CoRu₄Ga₅ (space group P4/mmm) | r2SCAN | field gradient Vzz (Co) -3.38 ×10²¹ V/m² | field gradient's asymmetry (Co) 0.58 | quadrupole coupling size (Co) 34.4 MHz | highest NQR line (Co) 7.10 MHz
V2RuIr (space group P21/m) | r2SCAN + SOC | magnetic anisotropy constant 0.30 MJ/m³ | magnetic anisotropy energy 0.10 meV per magnetic atom | spin magnetisation 0.12 T
PbVO₃ (space group I4/m), double counting: following, bands: r2scan, kelvin: 600, wavelength: 633 | r2SCAN+DMFT at 600 K with no U on the anions | reflectance at 633 nm by DMFT 19 % | absorption coefficient at 633 nm by DMFT 3.2 per μm | photon energy at which an insulator's absorption reaches 5 per μm by DMFT 3.1 eV | solar absorptance of an insulator's 200 nm film by DMFT 51 %
PdGaTeO6 (space group C2/c), at 300 K | r2SCAN | lattice thermal conductivity within one 100 nm grain (a) 8.4 W/(m K) | lattice thermal conductivity within one 100 nm grain (b) 8.0 W/(m K) | lattice thermal conductivity within one 100 nm grain (c) 6.3 W/(m K)
Sr₃Ag₂Sb₄ (space group C2/m) | r2SCAN+rVV10 | formation energy -0.8 eV/atom
Zr4IrAu (space group F-43m) | r2SCAN | nearest neighbours (Zr–Ir) 2.67 Å | nearest neighbours (Zr–Au) 2.88 Å
osmium diantimonide (space group Pnnm), temp. 300 K | r2SCAN | lattice thermal conductivity (a) 25 W/(m K) | lattice thermal conductivity (b) 27 W/(m K) | lattice thermal conductivity (c) 24 W/(m K)
Y₂BiTe (space group R3̄m) | SevenNet-l3i5 (machine-learned potential) | lowest optical phonon at the zone centre (negative if imaginary) 84.75 cm⁻¹
NaHf2(AsO4)3 (space group R-3c), Na vacancy, in the growth that favours it most | r2SCAN with HSE06 band edges (remark: further charges may be stable) | formation energy with Fermi level at valence band top (charge 0) 1.80 eV | formation energy with Fermi level at valence band top (charge -1) 3.03 eV
(001) lanarkite-type dilead molybdate surface, outermost layer O, subsurface Mo | r2SCAN | calculated gap at face 3.01 eV
C₁₅H₂₃NO₅ (space group P1) | r2SCAN+rVV10 | electron density of states mass 7.2 m_e | effective density of conduction states at 300 K 4.9e+20 per cm³ | distance to the next conduction band 1.73 eV | hole mass 2.9 m_e | hole density of states mass 5.9 m_e | effective density of valence states at 300 K 3.6e+20 per cm³
amorphous Si₀.₆Ca₀.₄O₁.₆/GaN interface | r2SCAN with hybrid band edges (remark: a learned potential made the glass; this method failed a lab check: barrier for electrons) | electron barrier 3.288 eV
Lu₃GaSe₂ (space group Immm) | r2SCAN+rVV10 | volume 23 Å³/atom
Ba₂YbSbO₆ (space group Fm3̄m) | r2SCAN | other spins edge below the valence band top 0.48 eV | other spins edge above the conduction band bottom 3.21 eV
TiAl28 (space group I-43m) | r2SCAN | permittivity at 633 nm (ε1) -52 | permittivity at 633 nm (ε2) 32
TaNb4B6 (space group Cmmm) | r2SCAN | elastic constant (C44) 238 GPa | elastic constant (C55) 253 GPa | elastic constant (C66) 205 GPa
CuRhRuO₄ (space group Imma), double counting: following, bands: r2scan, kelvin: 600 | r2SCAN+DMFT at 600 K, paramagnetic, with an assumed rate for phonons (remark: with mostly assumed scattering) | resistivity at 600 K by DMFT 211 μΩ cm | Seebeck coefficient at 600 K by DMFT 42 μV/K
LaCoGeSi2 (space group I4mm) | r2SCAN | wavelength (dip in reflectance) 390 nm | reflectance (dip in reflectance) 47 %
magnesium telluromolybdate (space group P2₁2₁2) | r2SCAN + SOC | valence spin splitting 22 meV | conduction spin splitting 18 meV | conduction spin splitting coefficient α 0.28 eV Å
TmNiSi₂ (space group Cmcm) | r2SCAN | formation energy -0.9 eV/atom
Pd₂Ge (space group Pnma) | r2SCAN | nearest neighbours (Pd–Ge) 2.41 Å
K₄CePu₃S₈ (space group R3̄m) | r2SCAN+rVV10 | distance to the next valence band of its spin 0.49 eV | distance to the valence top of the other spin 2.19 eV
CdNiGe₂O₆ (space group C2/c) | r2SCAN+U | distance to the next valence band of its spin 0.00 eV
silver vanadium phosphorus oxide (space group C2/m) | r2SCAN | calculated band gap 2.0 eV
RbH₂PO₄·H₂O (space group P2₁/c) | r2SCAN | elastic constant (C44) 10.4 GPa | elastic constant (C55) 13.7 GPa | elastic constant (C66) 15.4 GPa | elastic constant (C15) 1.7 GPa | elastic constant (C25) 0.7 GPa | elastic constant (C35) -8.0 GPa
Mg₈Rh₂Cu (space group C2/m) | r2SCAN | absorption of a small sphere in water (400 to 700 nm) 18 μm²/μm³ | absorption of a small sphere in water (700 to 1350 nm) 4.7 μm²/μm³
tetragonal double perovskite strontium iron niobate | r2SCAN+U and HSE06 | electronic permittivity 4.76 | ionic permittivity 41.3 | refractive index 2.18 | birefringence 0.007 | reflectance below the gap 0.138 | electronic polarisability 16.6 Å³ per formula unit
BaNi9 (space group P-3), double counting: fixed, bands: pbesol, kelvin: 600 | PBEsol+DMFT at 600 K with a fixed double counting, paramagnetic | paramagnet's gap by DMFT 0.0 eV | mass enhancement by DMFT 1.98 | electronic heat capacity coefficient γ by DMFT, per formula unit 168.0 mJ/(mol K²) | paramagnet's largest lasting local moment along one axis by DMFT 0.31 μB | largest instantaneous local moment along one axis by DMFT 1.04 μB
MnRhSe₂ (space group Pmm2) | r2SCAN+rVV10 (remark: metallic, and in good metals electrons carry most of the heat) | bulk over shear modulus 2.16 | longitudinal sound speed 2.95 km/s | transverse sound speed 1.58 km/s | mean sound speed 1.77 km/s | Debye temperature 192 K | minimum lattice thermal conductivity 0.45 W/(m K)
Cs₃TeO₃F₃ (space group R3), nitrogen atom occupying an oxygen lattice site (N_O), substituted fraction x = 1/9 | PBEsol | net spin moment of the cell 1 μB | largest spin moment on one atom 0.683 μB
Sc₂Ir₆C (space group Fm3̄m) | r2SCAN | reflectance (450 nm) 59 % | reflectance (550 nm) 54 % | reflectance (633 nm) 50 % | reflectance (650 nm) 49 %
Rh₅GaSn₂ (space group Pbam) | r2SCAN | mean Bader basin volume (Rh) 16.3 Å³ | mean Bader basin volume (Ga) 11.2 Å³ | mean Bader basin volume (Sn) 14.4 Å³